{"formula": "GaIn₂", "sg": "Fm-3m", "case": "on the lattice of PtIn2", "xc": "PBE", "computed energy gap [eV]": 0.0}
{"formula": "EuAlTeO₆", "sg": "P312", "xc": "r2SCAN", "remark": "the magnetic order is undecided", "max. atomic moment [μ_B]": 5.97, "μ_0M_s [T]": 0.63, "energy change from FM to the most stable non-FM ordering [meV per magnetic atom]": 1}